Calculated properties

optB88-vdW gives FeBr₂ [P3̄m1] a spin moment at the Fe site of 3.46 Bohr magnetons. Experiment gives FeBr2 (P-3m1) an ordered moment of 4.4 μB (CdI2 type, for Fe, extrapolated to 0 K). hybrid DFT (HSE06) predicts that a substitutional Mn impurity at the Si site in BaSi₆ON₈ [Imm2] (8e site (0.2, 0.34, 0.97)) has a trap level Et − Ev (+1/0) of 1.14 eV, a trap depth Ec − Et (+1/0) of 4.48 eV, a trap level Et − Ev (0/-1) of 1.96 eV, a trap depth Ec − Et (0/-1) of 3.66 eV, a trap level Et − Ev (-1/-2) of 2.76 eV and a trap depth Ec − Et (-1/-2) of 2.87 eV. DFT (r2SCAN) gives Sr₃AsP₂ [P6̄2m] an ε∞ (r2SCAN) of 6.84. HSE06+D3 predicts that CH₄N₂Se [Pnma] has a volume per atom of 12.2 A^3/atom.